Ge2Bi2SeTe4 in Cm by DFT (PBEsol) → unit cell volume 550.3 Å³, number of formula units Z 2
BaSrCo2Ga2Sn4 in Amm2 by PET-OMat-S (machine-learned potential) → unit cell volume (20 atoms) 478.4 Å³, volume per atom 23.92 Å³
ZnSnS3 in R3c by PBE+D3(BJ) → unit cell volume (hexagonal axes, Z = 6) 600.4 Å³
NaRbKAs in F$\bar{4}$3m, cubic by HSE12s → unit cell volume 540.4 Å³, number of atoms in the cell 16, volume per atom 33.77 Å³
Ti3AlCrN5 in Cm by r2SCAN meta-GGA → unit cell volume 182.9 Å³, number of formula units Z 2
clausthalite (lead selenide) by PET-OMat-S (machine-learned potential) → unit cell volume 240.3 Å³, number of atoms in the cell 8
Sn$_2$GeSi in P3m1, trigonal by LAK → unit cell volume 117.7 Å³, number of formula units Z 1, volume per atom 29.43 Å³
LiWF$_5$ in P4/n, tetragonal by r2SCAN meta-GGA → unit cell volume 190.3 Å³, number of atoms in the cell 14
GaAl$_7$Te$_{16}$O$_{44}$ in P1, triclinic by r2SCANh → unit cell volume 975.1 Å³, number of atoms in the cell 68, volume per atom 14.34 Å³
Nb$_2$VSi$_2$ in P4/mbm, tetragonal by MS-PBEl → unit cell volume (10 atoms) 149.8 Å³
Ba$_2$CaBN$_3$ in P4/mmm, tetragonal by r2SCAN meta-GGA → unit cell volume (7 atoms) 132.9 Å³
Rb$_2$NaAuO in P4/mmm, tetragonal by r2SCAN meta-GGA → unit cell volume 142.8 Å³, number of formula units Z 1
BiNbSbSe$_6$ in P1, triclinic by r2SCAN+rVV10 → unit cell volume 1870 Å³, number of atoms in the cell 72, volume per atom 25.97 Å³
clinopyroxene CaZnGe$_2$O$_6$ by r2SCAN meta-GGA → unit cell volume 477.6 Å³, number of formula units Z 4
YZnAl in P6$_3$/mmc, hexagonal by r2SCAN meta-GGA → unit cell volume (Z = 2) 124.0 Å³
LaLuS$_2$ in P4/mmm, tetragonal by HISS → unit cell volume (Z = 1) 90.01 Å³, volume per atom 22.50 Å³
Rh$_3$NiGa$_2$ in P$\bar{3}$m1, trigonal by MACE-MPA-0 (machine-learned potential) → unit cell volume (6 atoms) 81.18 Å³
wurtzite indium antimonide by DFT-LDA → unit cell volume (Z = 2) 135.0 Å³
HfMoO$_5$ in I4mm, tetragonal by CHGNet 0.3.0 (machine-learned potential) → unit cell volume (14 atoms) 271.9 Å³
Ga$_2$SiO$_3$ in P1, triclinic by r2SCAN meta-GGA → unit cell volume 876.0 Å³, number of atoms in the cell 60
SrPtGa$_3$ in I4mm, tetragonal by r2SCAN meta-GGA → unit cell volume (Z = 2) 204.2 Å³, volume per atom 20.42 Å³
TiSn$_2$Se$_6$ in C2/m, monoclinic by r2SCAN+D3(BJ) → unit cell volume 452.0 Å³, number of formula units Z 2, volume per atom 25.11 Å³
WHfSSe3 in P3m1 by PBE+D3(BJ) → unit cell volume (Z = 1) 127.2 Å³
YInS3 in Cm by PET-OMat-S+D3(BJ) (machine-learned potential) → unit cell volume 249.4 Å³, number of formula units Z 2, volume per atom 24.94 Å³
VCuSi in Pnma, orthorhombic by r2SCAN meta-GGA → unit cell volume 303.1 Å³, number of atoms in the cell 24, volume per atom 12.63 Å³
niobium nitride in Fm$\bar{3}$m, cubic by r2SCAN meta-GGA → unit cell volume 88.11 Å³, number of atoms in the cell 8, volume per atom 11.01 Å³
Ni$_6$Rh$_5$Pt in Immm, orthorhombic by r2SCAN meta-GGA → unit cell volume 301.7 Å³, number of atoms in the cell 24
MnFeAl in P4/nmm, tetragonal by r2SCAN meta-GGA (remark: doubtful: it relaxed to a cell whose proportions differ from the given one's by over 8%) → unit cell volume 74.57 Å³, number of formula units Z 2
yttrium chloride in P6$_3$/m, hexagonal by vdW-DF-cx → unit cell volume (8 atoms) 184.4 Å³
Pb$_4$ZnTe$_5$ in C2/m, monoclinic by HSE06 hybrid DFT → unit cell volume 653.4 Å³, number of atoms in the cell 20, volume per atom 32.67 Å³
HgS in P42/mnm by TM → unit cell volume 217.7 Å³, number of atoms in the cell 8
GdMg$_2$Ag in Fm$\bar{3}$m, cubic by r2SCAN meta-GGA → unit cell volume (16 atoms) 352.2 Å³, volume per atom 22.01 Å³